{"formula": "CdSnS2", "sg": "P-6m2", "xc": "PBEsol", "crystallographic density D_x [g/cc]": 4.736, "avg. NN distance r_NN [Å]": 2.676, "lattice parameter a [Å]": 4.635, "unit-cell edge length c [Å]": 5.564, "average distance from the Sn site to its 4 nearest neighbors [Å]": 2.702}